Task: estimate the DFT-r2SCAN result for horváthite-(Y) (NaY(CO<sub>3</sub>)F<sub>2</sub>).
Answer: Na rms displacement from equilibrium along a, ⟨u_a²⟩^(1/2), at 298 K 0.112 angstrom, RMS atomic displacement (Na, b axis, 298 K) 0.170 angstrom, u<sub>rms</sub> of Na along c at 298 K 0.098 angstrom, Y rms displacement from equilibrium along a, ⟨u_a²⟩^(1/2), at 298 K 0.070 angstrom, RMS atomic displacement (Y, b axis, 298 K) 0.080 angstrom and u<sub>rms</sub> of Y along c at 298 K 0.075 angstrom

Q: What does DFT-HSE06 give for Ge1 Ru5 Si2 Y2 (P4/mbm)?
A: The calculated band gap is 0.00 eV.